{"formula": "hexagonal NaY(CO3)2 (sodium yttrium carbonate)", "sg": "P63/m", "xc": "r2SCAN", "magnetic moment per formula unit [μB]": 0.00}
{"formula": "monoclinic Fe2TlKI8", "sg": "C2/m", "xc": "r2SCAN+U+rVV10", "total spin moment per formula unit [μB]": 0.00}
{"formula": "monoclinic MoFe4Sr5O15", "sg": "C2/m", "xc": "r2SCAN+U", "magnetic moment per formula unit [μB]": 8.0}
{"formula": "monoclinic Ge2ICl3", "sg": "Cm", "xc": "r2SCAN+rVV10", "net moment [μB/formula unit]": 0.00}